- Cd2AgCe in Fm-3m: PBEsol magnetic moment per atom 0.2 Bohr magnetons per atom
- alpha-cobaltous iodide in P-3m1: r2SCAN+U+rVV10 Co spin moment 2.62 μ_B
- Ag3CaCl6 in P-1: r2SCAN+rVV10 magnetic moment per atom 0.0 Bohr magnetons per atom
- V8WMo in P4/m, 1/1 superlattice: AM05 (remark: doubtful: it includes the strain energy of another functional's geometry) enthalpy of formation 0.0 eV atom⁻¹
- RuTl2Cl6 in I4/mmm: r2SCAN+rVV10 Vzz(Tl) -2.57 ×10²¹ V/m², ηQ(Tl) 0.00, Vzz(Ru) 19.2 ×10²¹ V/m², ηQ(Ru) 0.00, Ru quadrupolar coupling magnitude 213 MHz, frequency of the uppermost Ru NQR line 63.9 MHz
- InLaSrO4 in Pca21: HSE06 computed electronic band gap 4.3 eV
- AgYP2S6 in P-31c: r2SCAN+rVV10 C11 76.9 GPa, C12 34.4 GPa, C13 9.9 GPa, C33 29.6 GPa, C44 9.4 GPa, C15 -3.2 GPa
- Hg2ZnS3 in Cmc21: full matrix elements in PBEsol, on HSE06's bands μe from full e–ph matrix elements 960 cm²/(V s)
- PrLaGeCl2 in P3m1: HSE06 (remark: 4f levels left out) computed min. direct gap 0.87 eV
- GaCe2LiS5 in Cmc21: r2SCAN Ga quadrupolar coupling magnitude 3.20 MHz, frequency of the uppermost Ga NQR line 1.67 MHz
- PtYGeSi in Cmcm: r2SCAN number of 4p electrons per germanium atom in filled states 2.9, occupied Ge 4p band centre relative to EF -3.63 eV, number of 3p electrons per silicon atom in filled states 2.8, occupied Si 3p band centre relative to EF -4.57 eV
- Ti4O7 (tetratitanium heptaoxide) in P1: r2SCAN+U valence-band separation Ev1 − Ev2 within the VBM spin channel 0.02 eV
- Bi3O2S3 in I4/mmm: r2SCAN and r2SCAN+rVV10 (remark: has imaginary modes) high-frequency dielectric constant 12.0, lattice contribution to the static dielectric constant 87.5, optical index n 3.47, optical birefringence 0.815, reflectivity below the band gap 0.305, optical polarizability 30.8 Å³ per formula unit
- ZnFe2Ti2 in Immm: r2SCAN unscreened plasma energy of the conduction electrons 3.81 eV, smallest principal value of unscreened ħω_p 3.20 eV, lowest bulk plasmon energy 14.84 eV, αs (opaque sample) 42 %, fraction of daylight transmitted by a 10-nm-thick film 20 %, spectral extent of optical hyperbolicity 0.00 eV
- Co2Fe in Cmcm: r2SCAN plasma energy ħω_p 7.31 eV, Fermi-surface rms average of vF 5.80 ×10⁵ m/s, ρ·λ 6.98 ×10⁻¹⁶ Ω m², lowest Drude plasma frequency 7.15 eV, ωp,max 7.55 eV, ρλ along the most favorable axis 6.40 ×10⁻¹⁶ Ω m²
- Sc2Te5S in Cm: r2SCAN+D3(BJ) average volume per atom 27 Å³ per atom